{"compound": "Mo2GaB", "space_group": "P6_3/mmc, no. 194", "method": "PBEsol", "total magnetic moment per atom [Bohr magnetons per atom]": 0.00}
{"compound": "Ba4SrZnW2O12", "space_group": "R-3, no. 148", "method": "r²SCAN+U", "total magnetic moment per atom [Bohr magnetons per atom]": 0.00}
{"compound": "Ca2Ta2O6F", "space_group": "Fd-3m, no. 227", "method": "r2SCAN", "total magnetic moment per atom [Bohr magnetons per atom]": 0.09}
{"compound": "ScNi4Ge2", "space_group": "P4_2/mnm, no. 136", "method": "r2SCAN", "total magnetic moment per atom [Bohr magnetons per atom]": 0.00}
{"compound": "TaCo5Ga4", "space_group": "P4/mmm, no. 123", "method": "r2SCAN", "total magnetic moment per atom [Bohr magnetons per atom]": 0.00}
{"compound": "LaMnO3", "space_group": "C2/c", "method": "r²SCAN+U", "total magnetic moment per atom [Bohr magnetons per atom]": 0.80}
{"compound": "YZnF6", "space_group": "Fm-3m, no. 225", "method": "r2SCAN", "total magnetic moment per atom [Bohr magnetons per atom]": 0.12}
{"compound": "LaZrPd2Sb2", "space_group": "P-3m1, no. 164", "method": "r2SCAN", "total magnetic moment per atom [Bohr magnetons per atom]": 0.00}
{"compound": "Cu2PtO4", "space_group": "C2/m, no. 12", "method": "r2SCAN", "total magnetic moment per atom [Bohr magnetons per atom]": 0.00}
{"compound": "ZrTa2O7", "space_group": "Cm, no. 8", "method": "r2SCAN", "total magnetic moment per atom [Bohr magnetons per atom]": 0.00}
{"compound": "CuSeCl", "space_group": "Cmce, no. 64", "method": "r²SCAN+rVV10", "total magnetic moment per atom [Bohr magnetons per atom]": 0.00}
{"compound": "RuHBrCl6", "space_group": "C2, no. 5", "method": "r²SCAN+rVV10", "total magnetic moment per atom [Bohr magnetons per atom]": 0.00}
{"compound": "C10H10BCl2F4Mo", "space_group": "Pmmn, no. 59", "method": "r²SCAN+rVV10", "total magnetic moment per atom [Bohr magnetons per atom]": 0.00}
{"compound": "Ce2I3Cl2", "space_group": "C2/m, no. 12", "method": "r²SCAN+U", "total magnetic moment per atom [Bohr magnetons per atom]": 0.00}
{"compound": "CsHg2Np3Cl12", "space_group": "C2/m, no. 12", "method": "r²SCAN+U", "total magnetic moment per atom [Bohr magnetons per atom]": 0.56}
{"compound": "CdZn14Al", "space_group": "P-6m2", "method": "r²SCAN+rVV10", "total magnetic moment per atom [Bohr magnetons per atom]": 0.00}
{"compound": "BiCuF5", "space_group": "C2/c", "method": "r2SCAN", "total magnetic moment per atom [Bohr magnetons per atom]": 0.00}
{"compound": "Ti6Co5Ir", "space_group": "Immm, no. 71", "method": "r2SCAN", "total magnetic moment per atom [Bohr magnetons per atom]": 0.45}
{"compound": "Hf2Mn3Ir", "space_group": "R-3m", "method": "HSEsol", "remark": "not the ground state", "total magnetic moment per atom [Bohr magnetons per atom]": 1.38}
{"compound": "CuMg2(PO4)2", "space_group": "P-1", "method": "r²SCAN+U", "total magnetic moment per atom [Bohr magnetons per atom]": 0.08}
{"compound": "YCr2Si2", "space_group": "I4/mmm", "system": "+1% biaxial strain in the (001) plane", "method": "r2SCAN", "total magnetic moment per atom [Bohr magnetons per atom]": 0.00}
{"compound": "PaMn2", "space_group": "I4/mmm, no. 139", "method": "r2SCAN", "total magnetic moment per atom [Bohr magnetons per atom]": 0.00}
{"compound": "SmMnAlO5", "space_group": "Pbam, no. 55", "method": "r²SCAN+U", "remark": "4f moments left out", "total magnetic moment per atom [Bohr magnetons per atom]": 0.00}
{"compound": "RbSr2IrO5", "space_group": "Immm, no. 71", "method": "r2SCAN", "total magnetic moment per atom [Bohr magnetons per atom]": 0.00}
{"compound": "TiAu2", "space_group": "I4/mmm, no. 139", "method": "r2SCAN", "total magnetic moment per atom [Bohr magnetons per atom]": 0.18}
{"compound": "Ca2Sb2Te2S3", "space_group": "P-3m1, no. 164", "method": "HSE06+D3", "total magnetic moment per atom [Bohr magnetons per atom]": 0.00}
{"compound": "Sr2YSbO6", "space_group": "P2_1/c, no. 14", "method": "r2SCAN", "total magnetic moment per atom [Bohr magnetons per atom]": 0.00}
{"compound": "MgLa2MnO6", "space_group": "R-3, no. 148", "method": "r2SCAN", "total magnetic moment per atom [Bohr magnetons per atom]": 0.30}
{"compound": "Ti2Au2In", "space_group": "P4/mbm, no. 127", "method": "r2SCAN", "total magnetic moment per atom [Bohr magnetons per atom]": 0.00}
{"compound": "Pd4Ni", "space_group": "I4/mmm, no. 139", "system": "(101) face, 8.1 Å film", "method": "vdW-DF-cx", "total magnetic moment per atom [Bohr magnetons per atom]": 0.35}
{"compound": "Mn2Pd12BiSb", "space_group": "I4/mmm, no. 139", "method": "PBEsol", "total magnetic moment per atom [Bohr magnetons per atom]": 0.58}
{"compound": "Hg3V2O8", "space_group": "Cmce, no. 64", "method": "HSE06", "total magnetic moment per atom [Bohr magnetons per atom]": 0.00}